formula, space group, functional, r2SCAN gap with the coupling [eV], experiment
C16H10FNOS, P-1, r2SCAN with spin–orbit coupling, 2.50, -
Cd(H2PO4)2·2H2O, P21/c, r2SCAN with spin–orbit coupling, 5.20, -
KBSe4, C2/c, r2SCAN with spin–orbit coupling, 1.47, -
Na8As2Se, C2/m, r2SCAN with spin–orbit coupling, 0.70, -
RbCuPdS5, P21/m, r2SCAN with spin–orbit coupling, 1.28, -
Rb3SbSe3, P213, r2SCAN with spin–orbit coupling, 2.60, -
Tl(H2)(SH), Pmc21, r2SCAN with spin–orbit coupling, 1.97, -
NaTh2P3, Immm, r2SCAN with spin–orbit coupling, 0.60, -
Cs2KGaCl6, Fm-3m, r2SCAN with spin–orbit coupling, 4.07, -
SiO2 (silica), P21/c, r2SCAN with spin–orbit coupling, 6.33, SiO2 (phase not stated): band gap 9.0 eV (300 K)
K2AtCl, R-3m, r2SCAN with spin–orbit coupling, 2.78, -
Na2S2O6·2H2O, Pnma, r2SCAN with spin–orbit coupling, 6.29, -